Calculations on RbCmPo₂ (No. 166) with r2SCAN+rVV10 yield an occupation n_4p per Rb atom of 6.0, a centre of gravity of the occupied Rb 4p states with respect to the top of the valence band of -11.31 eV, a per-atom curium 6d orbital population (occupied states) of 1.8, an ε_6d − E_VBM (Cm, occupied states) of -2.43 eV, a per-atom curium 5f orbital population (occupied states) of 7.1 and an ε_5f − E_VBM (Cm, occupied states) of -3.45 eV.
With DFT (r2SCAN), we obtain for PtCuAu₃ intermetallic (No. 15) a N(E_F) of 0.32 per eV per atom.
With DFT (r2SCAN), we obtain for CePtSn intermetallic (No. 62) a R(450 nm) of 42 %, a R(550 nm) of 48 %, a R(633 nm) of 49 % and a R(650 nm) of 49 %.
With DFT (r2SCAN), we obtain for the titanium zinc germanide Ti₂Zn₅Ge (No. 55) a ρλ figure of merit along the worst transport axis of 20.4 ×10⁻¹⁶ Ω m².
Calculations on Hf₃TaFe₄ intermetallic (No. 123) with DFT (r2SCAN) yield a computed E_gap of 0.00 eV.
With DFT (r2SCAN), we obtain for Ca3La2PuN6 (C2/m) an electron effective mass m_e* along the b direction of 5.7 m₀ and an electron mass parallel to the a-axis of 5.8 m₀.
Calculations on Fe2IrSi (F-43m) with DFT (r2SCAN) yield a ΔE_f of -0.37 eV per atom.
With r2SCAN+rVV10, we obtain for the cesium thorium plutonium telluride Cs₃ThPu₂Te₆ (No. 12) a minimum Th–Te interatomic distance of 3.15 Å, a minimum Pu–Te interatomic distance of 3.21 Å and a minimum Cs–Te interatomic distance of 3.78 Å.
With PBEsol+DMFT, we obtain for the zirconium hafnium niobium nitride Zr₃Hf₂NbN₆ (No. 156) a maximum dynamically screened moment of a d shell in the paramagnetic state of 0.128 Bohr magnetons, a largest instantaneous d-shell magnetic moment of 1.609 Bohr magnetons and a quasiparticle mass renormalisation of 1.040.
With DFT (r2SCAN), we obtain for ordered Ba₀.₃₇₅Sr₀.₃₇₅Ca₀.₂₅ (No. 71) (remark: metallic, and in good metals electrons carry most of the heat) a B/G ratio of 2.29, a longitudinal speed of sound of 2.54 km/s, a S-wave velocity V_S of 1.33 km/s, an average sound velocity of 1.49 km/s, a Θ_D of 115 K and a minimum phonon thermal conductivity of 0.20 W/(m·K).
With DFT (r2SCAN), we obtain for Hf (No. 194) a plasma frequency along the a axis of 4.4 eV and a plasma frequency ω_p along c of 4.4 eV.
Calculations on ZrAlGa₂ intermetallic (No. 123) with DFT (r2SCAN) yield a volume per atom of 17.0 A^3/atom.